Computed values

Na₃AgCd₂Bi₂O (Immm, No. 71) was studied in r²SCAN, where its cell volume V equals 408.1 Å³ and its number of atoms in the cell equals 18.
NaAgCdS₂ (P2/m, No. 10) was studied in r²SCAN+rVV10, where its cell volume (Z = 2) equals 211.5 Å³.
Within r²SCAN, Be₃CdS₂Te₂ (R3m, No. 160) is found to have a volume of the unit cell (hexagonal axes, 24 atoms) of 509.1 Å³ and a volume per atom of 21.21 Å³.
Within PET-OMat-S (machine-learned potential), SnSi₂ (C2/m, No. 12) is found to have a unit-cell volume of 590.8 Å³, a number of formula units Z of 8 and a volume per atom of 24.62 Å³.